Compound; Space group; Case; Functional; Remark; Result; measured
AlGaMgSe4; I-4; -; r2SCAN and r2SCAN+rVV10; -; "highest linear electro-optical (Pockels) coefficient 2.92 pm/V; largest EO figure of merit n³r 37.4 pm/V; largest n³r divided by the dielectric constant along the field 4.64 pm/V"; -
CsOH·3H2O; P21/c; (100) facet, outermost layer 2 H, subsurface 2 O, from the bulk band edges; DFT-HSE06; -; E_vac − E_VBM 7.35 eV; -
Bi2SnHg; P4/mmm; -; r2SCAN+rVV10; -; DOS(E_F) (with SOC) 0.56 per eV per atom; -
Pm2TlLiS4; Cmcm; -; r2SCAN+rVV10 shifted to the HSE06 gap; -; "refractive index n (λ → ∞) 2.46; high-frequency dielectric constant ε_∞ 6.03; refractive index at 589 nm 2.63; long-wavelength refractive-index anisotropy 0.052; birefringence at 589 nm 0.065; photon energy at which the direct absorption coefficient reaches 1 μm⁻¹ 2.48 eV"; -
CdAg2SiS3Te; Cm; +1.6% biaxial strain in the (001) plane; DFT-PBEsol; -; effective mass of electrons 0.14 m_e; -
TlAg2AsS4; I222; (010) facet, 10.2 Å film; MACE-MPA-0 (machine-learned potential); -; specific surface energy 0.11 J m⁻²; -
Zr8C3N4; C2/m; -; DFT-r2SCAN; -; D(E_F) 0.18 per eV per atom; -
AlZr2ScN; P4/mmm; -; DFT-r2SCAN; -; "V_zz(N) 0.49 ×10²¹ V/m²; electric field gradient asymmetry η at the nitrogen nucleus 0.00; unsigned quadrupole coupling constant (QCC) of N 0.242 MHz; highest ν_NQR(N) 0.181 MHz"; -
Ga6InP7; I-4m2; +2% biaxial strain in the (110) plane, other dimensions held; DFT-r2SCAN; -; "directionally averaged hole effective mass (harmonic mean) 0.228 m_e; ΔE vs. the undeformed cell 9.321 meV/atom; average of the two in-plane principal stresses (tension taken as positive) 3.575 GPa"; -
Sn6RhBa2; P-3m1; -; DFT-r2SCAN; -; DOS(E_F) (with SOC) 0.38 per eV per atom; -
VSeS; R3m; -; r2SCAN+rVV10; -; "sliding barrier ΔE_slide 2.00 meV/Å²; sliding barrier ΔE_slide (larger value if there are two inequivalent gaps) 2.00 meV/Å²"; -
GaAu3Ca2; Pmm2; -; DFT-r2SCAN; -; "Im ε_inter at ħω = 3 eV 6.9; Im ε_inter at ħω = 5 eV 5.4"; -
Bi6PdBa2; P-3m1; -; r2SCAN+rVV10; -; ρλ figure of merit along the worst transport axis 29.3 ×10⁻¹⁶ Ω m²; -
PaNi2Rb3O6; C2/m; -; r2SCAN+U; -; "Ni-site μ_spin magnitude (incl. SOC) 1.71 μB; net spin magnetic moment including spin–orbit interaction 3.99 μB per formula unit"; -
AuRhSr2C; P4/mmm; -; DFT-r2SCAN; -; heat of formation -0.39 eV atom⁻¹; -
pyrochlore Hg2Cu2SF6; -; -; DFT-HSE06; -; magnitude of the largest Cu magnetic moment within atomic spheres 0.86 μB; -
CrHfGe; P-62m; -; r2SCAN + spin-orbit coupling; -; "anisotropy constant K -0.97 MJ/m³; magneto-crystalline anisotropy energy E_MCA -0.30 meV per magnetic atom; μ₀M_spin 0.48 T"; -
bismuth metaphosphate; P21/c; -; DFT-r2SCAN; -; "root-mean-square displacement of Bi along one axis at 298 K 0.085 Å; root-mean-square displacement of P along one axis at 298 K 0.086 Å; root-mean-square displacement of O along one axis at 298 K 0.115 Å"; -
Sr2AuZn2; Amm2; -; DFT-r2SCAN; -; "perceptual lightness L* 78; CIELAB a* (+ red, − green) 3; CIELAB b* 7; CIE 1976 a,b chroma 8"; -
Ni2Mg5CuO8; P4/mmm; -; r2SCAN+U; -; "shear modulus μ 107 GPa; Young's modulus 268 GPa; Poisson's ratio 0.25; mass per unit volume 4.84 g/cm3; bulk modulus B 180 GPa; universal anisotropy factor A_U 0.27"; -
Cd3Ca2Se4Te; Cm; -; DFT-PBEsol; without LO-TO splitting; highest-frequency Γ mode without LO–TO splitting 202 1/cm; -
InSc3; P63/mmc; on the lattice of Ti3In; DFT-HSE06; -; lowest optical phonon frequency at Γ (imaginary shown as negative) -66.06 1/cm; -
IrNi; I41/amd; (001) facet, outermost layer IrNi, subsurface IrNi; DFT-r2SCAN; -; "perpendicular relaxation of the outermost nickel atoms away from the slab's central plane -0.04 Å; perpendicular relaxation of the outermost iridium atoms away from the slab's central plane -0.08 Å"; -
In5PtLa; P4/mmm; -; DFT-r2SCAN; -; volume 24.6 Å³/atom; -
Ru7B3; P63mc; at 600 K; DFT-r2SCAN; -; "third-order force as a percentage of the second-order force for classical thermal displacements 24; four-phonon percentage of the total scattering rate of heat-carrying phonons 9; percentage contribution of tunneling to thermal conductivity 20"; -
Ru2Tm; P63/mmc; -; DFT-r2SCAN; -; heat of formation -0.41 eV atom⁻¹; -
BaSb2O6(10-12) on top of AgCl(100); -; -; r2SCAN+rVV10 with HSE06 band edges; -; "valence band offset of BaSb2O6 with respect to AgCl -1.36 eV; conduction band offset of BaSb2O6 with respect to AgCl 1.15 eV"; -
GaMg; I41/a; -; DFT-r2SCAN; -; "energy liberated on incorporation of N2 3.87 eV per molecule; gravimetric N2 uptake in the first step 5.0 %"; -
tetragonal spinel manganese(II,III) oxide; -; -; r2SCAN+D3, under hydrostatic pressure; D3 may have made this false; K_0 145 GPa; bulk modulus 137 GPa (hausmannite, powder, isothermal, K' assumed 4, diamond anvil cell XRD)
PtFe2O6; Pnnm; -; r2SCAN+U; -; volume 10.8 Å³/atom; -
SiGe; -; Zr hopping between interstitial positions, ordered zinc-blende, singly positive, unpaired electrons: 3; DFT-HSE06; "If the spin changes on the way, to 1 unpaired electrons, the barrier in r2SCAN could be as low as 1.99 eV; If the spin changes on the way, to 1 unpaired electrons, the barrier in HSE06 could be as low as 2.05 eV"; barrier to long-range migration in 3D 2.49 eV; -
Rb2Li14Pb3O14; Immm; Ce on Pb's site, site 4i at 0 0 0.23; DD-RSH-CAM; -; "ε(0/2+) − E_v 1.21 eV; E_c − ε(0/2+) 3.80 eV"; -